Calculated properties

- BaMn3Ti18O38 (space group P-1): r2SCAN+U C44 88.0 GPa, C55 91.3 GPa, C66 82.8 GPa, C14 -12.1 GPa, C15 -12.5 GPa, C16 -8.9 GPa
- In<sub>2</sub>AuLa<sub>6</sub> (space group #189): r2SCAN 5s-projected electron count per In site in the occupied bands 1.2, occupied In 5s band center relative to the Fermi level -5.16 eV, 5p-projected electron count per In site in the occupied bands 2.1, occupied In 5p band center relative to the Fermi level -1.21 eV
- ordered Hf<sub>0.5</sub>Zr<sub>0.5</sub>O<sub>2</sub> (space group #7), vacancy–W complex (V<sub>Hf</sub>–W<sub>Hf</sub>), ordered mixed crystal: HSE06 (remark: W_Hf–v_Hf(-4) may not be converged; W_Hf–v_Hf can rearrange into a lower defect; a level of W_Hf–v_Hf may be missing) charge-state transition level (3−/4−) referenced to the VBM 4.25 eV, charge-state transition level (3−/4−) under the CBM 1.33 eV
- Pd<sub>2</sub>Ni<sub>6</sub>LaCaB<sub>2</sub> (space group #191): r2SCAN average Ca Bader charge 1.34 e, average La Bader charge 1.52 e, average Ni Bader charge -0.19 e, average Pd Bader charge -0.58 e, average B Bader charge -0.29 e